DFT results

At the PBEsol level, B₇N₄P₃ (R3m, no. 160) shows a conventional cell volume (hexagonal axes, Z = 3) of 345.2 Å³.

According to MACE-MPA-0 (machine-learned potential), alpha-vanadium pentoxide (remark: doubtful: it relaxed to a cell whose proportions differ from the given one's by over 8%) has a cell volume V of 200.8 Å³ and a number of atoms in the cell of 14.

According to r2SCAN, Ca₆Au₂N₃Cl (P3̄m1, no. 164) has a volume of the unit cell of 237.1 Å³, a number of atoms in the cell of 12 and a volume per atom of 19.76 Å³.

According to LAK, Ta3Pd (Cmmm) has a unit cell volume of 144.4 Å³ and a number of atoms in the cell of 8.

According to r²SCAN+U, manganese orthoborate (R3̄, no. 148) has a volume of the conventional unit cell (hexagonal axes) of 340.6 Å³ and a number of formula units Z of 3.

At the r²SCAN+D4 level, wadeite-type potassium tetrasilicate shows a volume of the unit cell (30 atoms) of 358.2 Å³.

According to r2SCAN, orthorhombic perovskite EuHfO₃ has a cell volume V (Z = 4) of 270.2 Å³ and a volume per atom of 13.51 Å³.

At the r²SCANh+SOC level, CsAg₂YCl₆ (R3̄, no. 148) shows a unit cell volume (hexagonal axes) of 1008 Å³, a number of formula units Z of 3 and a volume per atom of 33.59 Å³.